Calculated properties

molybdenum diselenide (P31m, #157)
functional: r2SCAN+rVV10
lowest optical vibration: -72 cm⁻¹
highest vibration at Γ, with the longitudinal shift: 341 cm⁻¹

LaBi$_2$O$_4$Cl (P4/mmm, #123)
functional: r2SCAN+rVV10
lowest optical vibration: 53 cm⁻¹
highest vibration at Γ, with the longitudinal shift: 530 cm⁻¹
total width of the hyperbolic ranges: 238 cm⁻¹

PbSe$_6$Br$_2$ (C2/m, #12)
functional: r2SCAN+rVV10
lowest optical vibration: 22 cm⁻¹
highest vibration at Γ, with the longitudinal shift: 257 cm⁻¹

RbAu$_3$Te$_2$ (P-3m1, #164)
functional: r2SCAN+rVV10
lowest optical vibration: 20 cm⁻¹
highest vibration at Γ, with the longitudinal shift: 207 cm⁻¹
frequency of Rb in step with its own copies: 60 cm⁻¹